Computed values

crystal & space group & system & method & result \\
\hline
AlScMgO₄ & R3m, #160 & - & r²SCAN+rVV10 & V/N 10.7 A^3/atom \\
In₃AgAs₂Se₂ & P-4m2, #115 & - & r2SCAN meta-GGA & wavenumber of the lowest-lying optical phonon at the Brillouin zone centre (negative if imaginary) 29.29 1/cm; lattice thermal conductivity (κxx + κyy + κzz)/3 at 300 K 2.274 W/m·K; basal-plane (⊥ c) lattice thermal conductivity at T = 300 K 2.764 W/m·K; isotropic average of the lattice thermal conductivity tensor at 300 K in the absence of isotopic disorder 2.280 W/m·K \\
InSbBr₆ & C2, #5 & - & HSE06 hybrid DFT & calculated energy gap 2.95 eV \\
ScY₅N₆ & C2/m, #12 & interstitial H atom (Hᵢ), in the growth limit that most favours this defect & r²SCAN with HSE06 band edges & E_f(q = +1, EF = E_VBM) -0.09 eV; E_f(q = 0, EF = E_VBM) 0.97 eV \\